DFT results

Formula	Space group	Theory	Result
Ti2Co3NiSiGe3	P1	DFT (r2SCAN)	unit cell volume 134.3 Å³; number of atoms in the cell 10
La3Bi5O8I4Cl4	Pmm2	r2SCAN+rVV10	unit cell volume (Z = 1) 529.4 Å³
HfZrIr2As2	P-4m2	DFT (PBEsol)	volume of the unit cell 112.7 Å³; number of formula units Z 1; volume per atom 18.79 Å³
monoclinic aluminium niobate	-	DFT (r2SCAN)	unit cell volume 281.8 Å³; number of atoms in the cell 24; volume per atom 11.74 Å³
PdZn	R-3m	SevenNet-0 (machine-learned potential)	volume of the conventional unit cell (hexagonal axes) 90.61 Å³; number of formula units Z 3; volume per atom 15.10 Å³
Ni4Se3S	Pmn21	DFT (r2SCAN)	volume of the conventional unit cell 262.2 Å³; number of formula units Z 2
Ba3Mg7In4	C2/m	DFT (r2SCAN)	cell volume (Z = 2) 831.0 Å³; volume per atom 29.68 Å³
CuPtSb	F-43m	DFT (LDA)	conventional cell volume 218.8 Å³; number of formula units Z 4